formula, symmetry, theory, remark, result
monoclinic KBC6H2, C2/m, r2SCAN meta-GGA, -, cell volume V 562.8 Å³; number of atoms in the cell 40; volume per atom 14.07 Å³
CO2, Pbcn, DFT-LDA, -, unit cell volume (12 atoms) 151.2 Å³; volume per atom 12.60 Å³
monoclinic W2Ni7Pd, C2/m, r2SCAN meta-GGA, -, cell volume V (Z = 4) 473.6 Å³
rhodium metal, -, r2SCAN meta-GGA, -, conventional cell volume 55.07 Å³; number of atoms in the cell 4
monoclinic In6P2As3Sb, Cm, r2SCAN meta-GGA, -, unit cell volume 685.5 Å³; number of atoms in the cell 24; volume per atom 28.56 Å³
BeAg2GeSe4, I-42m, PET-OMat-S (machine-learned potential), -, cell volume V (Z = 2) 379.4 Å³
tetragonal MgBeGe2P4, I-4, PBEsol0, -, volume of the unit cell (16 atoms) 307.7 Å³; volume per atom 19.23 Å³
cubic perovskite lanthanum gallate, -, r2SCAN meta-GGA, -, volume of the conventional unit cell (Z = 1) 58.35 Å³
SrAg2Y, Fm-3m, PET-OMat-S (machine-learned potential), -, cell volume V (Z = 4) 429.0 Å³; volume per atom 26.81 Å³
alpha-Ga4GeO8, -, r2SCAN meta-GGA, -, unit-cell volume (26 atoms) 282.1 Å³
trigonal Rb3TlAsTe4, P3, r²SCAN+rVV10, -, unit cell volume (Z = 2) 711.5 Å³
cubic Laves phase HfCr2, -, r2SCAN meta-GGA, -, unit cell volume (Z = 8) 351.0 Å³; volume per atom 14.63 Å³
rhombohedral KLiTa2O6, R3, revPBE, -, cell volume V (hexagonal axes) 391.2 Å³; number of formula units Z 3; volume per atom 13.04 Å³
trigonal CuBiAsCl, P3m1, PET-MAD-S 1.6+D3(BJ) (machine-learned potential), -, unit cell volume (Z = 1) 107.1 Å³
KHgN3O6, R3, BEEF-vdW, -, "cell volume (hexagonal axes, 33 atoms) 527.1 Å³"
hexagonal Ta3Sn2C2, P63/mmc, r2SCAN meta-GGA, -, unit-cell volume 238.8 Å³; number of atoms in the cell 14
trigonal BaY5P4, P-3m1, r²SCAN+rVV10, -, unit cell volume 275.5 Å³; number of formula units Z 1
monoclinic CaMgO4, P21/c, MACE-MPA-0 (machine-learned potential), -, unit-cell volume 138.7 Å³; number of atoms in the cell 12
tetragonal NaBiTe2, P4/mmm, MACE-MPA-0 (machine-learned potential), -, conventional cell volume 129.0 Å³; number of atoms in the cell 4; volume per atom 32.25 Å³
cubic LaFeTe3, Pm-3m, GGA-PBE, -, cell volume (Z = 1) 143.2 Å³
Sn2Si3C4Ge, P3m1, PET-OMAD-S (machine-learned potential), -, unit cell volume (10 atoms) 143.8 Å³
monoclinic Ca5MnO6, C2/m, HSE06 hybrid DFT, -, unit cell volume (Z = 2) 318.7 Å³
monoclinic Mg2GeSe4, C2, optB88-vdW, -, unit cell volume (Z = 2) 378.3 Å³
corundum-type Co4Nb2O9, -, revPBE+D3, D3 may have made this false, volume of the conventional unit cell 323.7 Å³; number of atoms in the cell 30; volume per atom 10.79 Å³